- C₁₅H₁₄N₂O₄ (space group C2/c): r²SCAN+rVV10 shifted to the HSE06 gap onset of direct absorption at 1 per μm 4.88 eV, calculated onset above band gap 0.21 eV, onset of direct absorption at 10 per μm 5.23 eV, direct absorption at 589 nm 0.00 per μm, efficiency of an ideal solar cell 0.5 μm thick by direct absorption 0.0 %
- Na₂MnAlS₄ (space group I4̄): DFT-r2SCAN electron mass (in the ab plane) 21 m_e, electron mass (along c) 13 m_e
- NiIr₅ (space group Cm): DFT-r2SCAN states at Fermi level with spin-orbit coupling 1.15 per eV per atom, cohesive energy with spin-orbit coupling 6.02 eV/atom
- Rb₃FeBr₅ (space group Ibam): r²SCAN+U+rVV10 field gradient Vzz (Fe) 20.0 ×10²¹ V/m², field gradient's asymmetry (Fe) 0.09
- SrHo₂O₄ (space group Pnma): DFT-r2SCAN bulk modulus 127 GPa
- ZrNiZn₂ (space group Cmcm): DFT-r2SCAN elastic constant (C11) 182 GPa, elastic constant (C12) 103 GPa, elastic constant (C13) 128 GPa, elastic constant (C22) 208 GPa, elastic constant (C23) 102 GPa, elastic constant (C33) 153 GPa
- PtInGe (space group R3̄m): DFT-r2SCAN (remark: metallic, and in good metals electrons carry most of the heat) bulk over shear modulus 4.61, longitudinal sound speed 3.72 km/s, transverse sound speed 1.53 km/s, mean sound speed 1.73 km/s, Debye temperature 190 K, minimum lattice thermal conductivity 0.51 W/(m K)
- LiBa₂ReN₄ (space group P2₁/m), (101̄)-oriented surface, outermost layer Ba, subsurface Li, from the bulk band edges: DFT-HSE06 surface electron affinity 0.39 eV
- SrIr₂GeSi (space group P4/nmm): DFT-HSE06 calculated band gap 0.00 eV
- RbAuF₆ (space group R3̄): DFT-r2SCAN vibrational free energy (50 K) 49 meV/atom, vibrational free energy (100 K) 44 meV/atom, vibrational free energy (200 K) 26 meV/atom, vibrational free energy (298 K) -1 meV/atom, vibrational free energy (600 K) -123 meV/atom, vibrational free energy (1000 K) -342 meV/atom
- ZnTc₂O₈ (space group P3̄m1): r²SCAN+rVV10 shifted to the HSE06 gap refractive index at long wavelengths 2.07, electronic permittivity 4.29, refractive index at 589 nm 2.14, birefringence at long wavelengths 0.004, birefringence at 589 nm 0.002, Abbe number 20
- CaRhF₅ (space group C2/c): DFT-r2SCAN electron density of states mass 5.5 m_e, effective density of conduction states at 300 K 3.3e+20 per cm³, distance to the next conduction band 1.15 eV, hole mass 6.2 m_e, hole density of states mass 8.7 m_e, effective density of valence states at 300 K 6.5e+20 per cm³